Calculated properties

Al3In3AsPSb4 (space group No. 8) | DFT-PBE | unit cell volume (24 atoms) 726.0 Å³